formula	symmetry	method	result
F3 In2 P3 Sc2	#5	HSE06	cell volume V 410.3 Å³; number of atoms in the cell 20
YPt2Ge	P63/mmc	PBEsol	unit-cell volume 145.8 Å³; number of atoms in the cell 8
CdZnSe2	P3m1	PBEsol	volume of the unit cell (4 atoms) 100.6 Å³; volume per atom 25.15 Å³
K2 Mo2 O7	#2	r2SCAN	unit cell volume 351.8 Å³; number of atoms in the cell 22
Be2Si2P3Sb	C2	sX-LDA	cell volume V 284.3 Å³; number of atoms in the cell 16; volume per atom 17.77 Å³
Mn4 Si4 Sm3	#71	PBE	cell volume V 391.8 Å³; number of atoms in the cell 22
Cs2 Na2 Se4 Zr1	#21	optB88-vdW	conventional cell volume 652.3 Å³; number of atoms in the cell 18; volume per atom 36.24 Å³
Al1 La1 Pd2	#166	PET-OMAD-S (machine-learned potential)	volume of the unit cell (hexagonal axes) 244.2 Å³; number of atoms in the cell 12
Cd3Se2Te	Imm2	SevenNet-l3i5 (machine-learned potential)	conventional cell volume (Z = 2) 383.1 Å³; volume per atom 31.93 Å³
S1 Se1 Sn1	#12	PET-OMat-S+D3(BJ) (machine-learned potential)	cell volume 292.2 Å³; number of atoms in the cell 12; volume per atom 24.35 Å³
F1 Hg1	#139	r2SCAN+D3(BJ)	unit cell volume (8 atoms) 144.3 Å³
CrFe	Pmma	PBEsol	cell volume (Z = 2) 42.25 Å³
Ca1 Pt3 Si2	#12	r2SCAN	unit-cell volume (Z = 4) 417.4 Å³; volume per atom 17.39 Å³
YbIn3	Pm-3m	HSE06+D3	unit cell volume 93.72 Å³; number of atoms in the cell 4
Au1 Nb3 Ta2	#65	r2SCAN	cell volume 213.5 Å³; number of atoms in the cell 12
Pt1 W3	#221	SevenNet-l3i5 (machine-learned potential)	unit cell volume 63.89 Å³; number of formula units Z 1
Ti4Ni	I4/m	EAM (force field)	unit cell volume 163.5 Å³; number of atoms in the cell 10
ZnGeN2	R-3m	WC	unit cell volume (hexagonal axes, Z = 3) 154.9 Å³
Ag1 Ba2 O4 Sc1	#123	PBEsol	unit cell volume (8 atoms) 139.9 Å³
Mo3 Rb1 Se3	#176	PET-MAD-S 1.6 (machine-learned potential)	conventional cell volume 349.9 Å³; number of atoms in the cell 14
As2 Ga3 P1	#156	PBEsol	unit cell volume (6 atoms) 130.8 Å³
Sc4CoAu2Ga	R-3m	r2SCAN	cell volume (hexagonal axes) 437.1 Å³; number of atoms in the cell 24
In2 Te5	#87	r2SCAN	conventional cell volume (14 atoms) 505.2 Å³; volume per atom 36.09 Å³
Se3 Ta2	#11	PET-MAD-S 1.6 (machine-learned potential)	cell volume V (10 atoms) 204.3 Å³